Calculated properties

We ran r²SCAN+rVV10 on C15H19AuClN3O [P-1] and found that its n(C 2p) per atom summed over filled states is 2.9, its band center ε_2p − E_VBM of occupied C states is -4.48 eV, its n(O 2p) per atom summed over filled states is 4.8, its band center ε_2p − E_VBM of occupied O states is -3.56 eV, its n(Cl 3p) per atom summed over filled states is 5.6 and its band center ε_3p − E_VBM of occupied Cl states is -1.44 eV. We ran DFT-r2SCAN on Zr2Rh3Ga9 [Cmcm] and found that its n(Ga 4p) per atom summed over filled states is 2.1 and its occupied Ga 4p band center relative to the Fermi level is -4.49 eV. We ran r²SCAN+rVV10 on Tl3Mg2SnCl9 [P-3m1] and found that its n(Cl 3p) per atom summed over filled states is 5.6 and its band center ε_3p − E_VBM of occupied Cl states is -2.63 eV. When HfCoAl3 [Pnma] is calculated with DFT-r2SCAN, the n(Hf 5d) per atom summed over filled states is 3.1, the occupied Hf 5d band center relative to the Fermi level is -2.08 eV, the n(Co 3d) per atom summed over filled states is 8.1, the occupied Co 3d band center relative to the Fermi level is -1.77 eV, the n(Al 3p) per atom summed over filled states is 2.3 and the occupied Al 3p band center relative to the Fermi level is -3.59 eV. When LaYAu2 [Amm2] is calculated with DFT-r2SCAN, the n(La 5d) per atom summed over filled states is 2.3, the occupied La 5d band center relative to the Fermi level is -2.43 eV, the n(La 4f) per atom summed over filled states is 0.2, the occupied La 4f band center relative to the Fermi level is -2.25 eV, the n(Y 4d) per atom summed over filled states is 2.0 and the occupied Y 4d band center relative to the Fermi level is -2.15 eV. We ran DFT-r2SCAN on Ba2Ni5Ge4 [C2/m] and found that its n(Ba 5p) per atom summed over filled states is 6.0, its occupied Ba 5p band center relative to the Fermi level is -13.78 eV, its n(Ni 3d) per atom summed over filled states is 8.9, its occupied Ni 3d band center relative to the Fermi level is -2.06 eV, its n(Ge 4s) per atom summed over filled states is 1.6 and its occupied Ge 4s band center relative to the Fermi level is -8.91 eV. When half-Heusler MnRhSb is calculated with DFT-r2SCAN, the n(Mn 3d) per atom summed over filled states is 5.5, the occupied Mn 3d band center relative to the Fermi level is -2.85 eV, the n(Rh 4d) per atom summed over filled states is 8.6, the occupied Rh 4d band center relative to the Fermi level is -2.72 eV, the n(Sb 5s) per atom summed over filled states is 1.6 and the occupied Sb 5s band center relative to the Fermi level is -9.98 eV. When In3SiF7 [Cm] is calculated with r²SCAN+rVV10, the n(F 2p) per atom summed over filled states is 5.6 and the band center ε_2p − E_VBM of occupied F states is -5.37 eV. We ran DFT-r2SCAN on LiYBe2H8 [P-3m1] and found that its n(Y 4d) per atom summed over filled states is 1.7, its band center ε_4d − E_VBM of occupied Y states is -2.07 eV, its n(H 1s) per atom summed over filled states is 1.1 and its band center ε_1s − E_VBM of occupied H states is -2.11 eV. When orthorhombic GeS2 is calculated with r²SCAN+rVV10, the n(Ge 4s) per atom summed over filled states is 1.2, the band center ε_4s − E_VBM of occupied Ge states is -9.74 eV, the n(Ge 4p) per atom summed over filled states is 2.2, the n(S 3p) per atom summed over filled states is 4.5 and the band center ε_3p − E_VBM of occupied S states is -2.09 eV. We ran r²SCAN+U on Sr3CeFe2O9 [P-3m1] and found that its n(Ce 5d) per atom summed over filled states is 1.6, its occupied Ce 5d band center relative to the Fermi level is -3.50 eV, its n(Ce 4f) per atom summed over filled states is 0.9, its occupied Ce 4f band center relative to the Fermi level is -2.11 eV, its n(Fe 3d) per atom summed over filled states is 5.6 and its occupied Fe 3d band center relative to the Fermi level is -6.08 eV. We ran r²SCAN+rVV10 on PbPtH2F8 [C2/m] and found that its n(Pb 6s) per atom summed over filled states is 1.9, its band center ε_6s − E_VBM of occupied Pb states is -5.72 eV, its n(Pb 6p) per atom summed over filled states is 0.6, its band center ε_6p − E_VBM of occupied Pb states is -4.50 eV, its n(Pt 5d) per atom summed over filled states is 7.4 and its band center ε_5d − E_VBM of occupied Pt states is -3.42 eV.